Computed values

At the r2SCAN+rVV10 level, Cs2Lu7CCl18 [R-3] shows a distance to the convex hull of 0.0 meV/atom, an atomization energy per atom of 4.78 eV/atom, a DOS(EF) of 0.36 per eV per atom, a γ_bare of 23.8 mJ/(mol K²) and a D_calc of 4.89 g/cc.